Calculated properties

[r²SCAN] As3 Cu2 Mg2 P1 Y2 (Cm, No. 8): unit cell volume = 402.3 Å³, number of atoms in the cell = 20